Simulation summary

We ran GGA-PBEsol on CrCo6Sn in P4/mmm, tetragonal (remark: doubtful; another spin order may be lower) and found that its total spin moment per formula unit is 3.93 μB. When Co2Ni3Pt5Cu6 in P1, triclinic is calculated with HSE (remark: another spin order may be lower), the total spin moment per formula unit is 7.89 μB.